r²SCAN+rVV10 gives C11H16O2 in P21 a mean Bader basin volume V_Bader of C of 8.5 Å³, a mean Bader basin volume V_Bader of H of 6.3 Å³ and a mean Bader basin volume V_Bader of O of 18.3 Å³.
r²SCAN+U predicts that monoclinic iron(II) metasilicate in C2/c, monoclinic has a mean Bader basin volume V_Bader of Fe of 10.3 Å³, a mean Bader basin volume V_Bader of Si of 2.8 Å³ and a mean Bader basin volume V_Bader of O of 14.2 Å³.
r²SCAN+rVV10 predicts that monoclinic InK2RbBr4 in P2/m, monoclinic has a mean Bader basin volume V_Bader of Rb of 28.7 Å³, a mean Bader basin volume V_Bader of K of 22.0 Å³, a mean Bader basin volume V_Bader of In of 33.3 Å³ and a mean Bader basin volume V_Bader of Br of 46.1 Å³.
r2SCAN gives orthorhombic AgLa2Ca in Immm, orthorhombic a mean Bader basin volume V_Bader of Ca of 17.6 Å³, a mean Bader basin volume V_Bader of La of 36.7 Å³ and a mean Bader basin volume V_Bader of Ag of 37.6 Å³.
r2SCAN predicts that ScTi2 in P-62m has a mean Bader basin volume V_Bader of Sc of 13.8 Å³ and a mean Bader basin volume V_Bader of Ti of 22.5 Å³.
r²SCAN+rVV10 gives tetragonal PuPaSe4 in P4/mmm, tetragonal a mean Bader basin volume V_Bader of Pa of 20.0 Å³, a mean Bader basin volume V_Bader of Pu of 20.6 Å³ and a mean Bader basin volume V_Bader of Se of 29.3 Å³.
r2SCAN gives orthorhombic La4As3O4 in Amm2, orthorhombic a mean Bader basin volume V_Bader of La of 20.5 Å³, a mean Bader basin volume V_Bader of As of 32.5 Å³ and a mean Bader basin volume V_Bader of O of 14.1 Å³.
r²SCAN+rVV10 predicts that monoclinic C4H14CdCl2N2O5S in P21, monoclinic has a mean Bader basin volume V_Bader of Cl of 30.8 Å³.
r²SCAN+rVV10 predicts that triclinic C7H9AuN4S2 in P-1, triclinic has a mean Bader basin volume V_Bader of Au of 26.7 Å³, a mean Bader basin volume V_Bader of C of 10.2 Å³, a mean Bader basin volume V_Bader of N of 16.3 Å³, a mean Bader basin volume V_Bader of H of 5.9 Å³ and a mean Bader basin volume V_Bader of S of 26.8 Å³.
r2SCAN gives Mg16Al12Sn in Cm a mean Bader basin volume V_Bader of Mg of 8.3 Å³, a mean Bader basin volume V_Bader of Al of 33.7 Å³ and a mean Bader basin volume V_Bader of Sn of 39.3 Å³.
r2SCAN gives triclinic Cu4Pd7Ni in P-1, triclinic a mean Bader basin volume V_Bader of Ni of 11.1 Å³, a mean Bader basin volume V_Bader of Pd of 15.3 Å³ and a mean Bader basin volume V_Bader of Cu of 11.3 Å³.
r2SCAN gives rhombohedral Pt2ScSr in R-3m, rhombohedral a mean Bader basin volume V_Bader of Sr of 19.4 Å³, a mean Bader basin volume V_Bader of Sc of 11.6 Å³ and a mean Bader basin volume V_Bader of Pt of 31.9 Å³.
r²SCAN+rVV10 predicts that Rb4SnGeTe6 in P1 has a mean Bader basin volume V_Bader of Rb of 30.8 Å³, a mean Bader basin volume V_Bader of Sn of 26.3 Å³, a mean Bader basin volume V_Bader of Ge of 20.7 Å³ and a mean Bader basin volume V_Bader of Te of 54.6 Å³.
r²SCAN+rVV10 predicts that monoclinic Sc2YRb3Te6 in C2/m, monoclinic has a mean Bader basin volume V_Bader of Rb of 29.3 Å³, a mean Bader basin volume V_Bader of Y of 16.5 Å³, a mean Bader basin volume V_Bader of Sc of 12.2 Å³ and a mean Bader basin volume V_Bader of Te of 47.9 Å³.
r2SCAN predicts that hexagonal Ga3Cu2Mn4 in P-6m2, hexagonal has a mean Bader basin volume V_Bader of Mn of 12.7 Å³, a mean Bader basin volume V_Bader of Cu of 13.9 Å³ and a mean Bader basin volume V_Bader of Ga of 15.7 Å³.
r2SCAN predicts that monoclinic In7Ag4La3 in C2/m, monoclinic has a mean Bader basin volume V_Bader of La of 24.5 Å³, a mean Bader basin volume V_Bader of Ag of 24.2 Å³ and a mean Bader basin volume V_Bader of In of 25.1 Å³.